We ran r2SCAN+rVV10 on Li2TiCl6 (space group R-3, #148) and found that its energy above hull is 0.0 meV/atom, its cohesive energy is 3.78 eV/atom and its density is 2.42 g/cm³.